## FrCsSe2 (P-62m, #189)
DFT-r2SCAN results
volume of the conventional unit cell (Z = 3): 559.0 Å³